Calculated properties

Crystal, Space group, Method, Result
tetragonal Ta2SrO6, P4/mmm, r2SCAN shifted to the HSE06 gap, long-wavelength refractive index 2.07; ε∞ 4.28; refractive index at 589 nm 2.12; double refraction at long wavelengths 0.005; birefringence (λ = 589 nm) 0.007; Abbe no. 26
orthorhombic NbBi4O8Br, Pbcn, r2SCAN shifted to the HSE06 gap, long-wavelength refractive index 2.35; ε∞ 5.52; refractive index at 589 nm 2.44; double refraction at long wavelengths 0.095; birefringence (λ = 589 nm) 0.104; Abbe no. 19
orthorhombic SnPdS, Pca21, r2SCAN shifted to the HSE06 gap, long-wavelength refractive index 4.64; ε∞ 21.5; refractive index at 589 nm 4.99; double refraction at long wavelengths 0.160; birefringence (λ = 589 nm) 0.488; energy at which direct absorption first reaches 1 per micrometre 0.85 eV
C12H8Br2O2S, C2/c, r2SCAN+rVV10 shifted to the HSE06 gap, long-wavelength refractive index 1.83; ε∞ 3.34; refractive index at 589 nm 1.88; double refraction at long wavelengths 0.127; birefringence (λ = 589 nm) 0.151; Abbe no. 21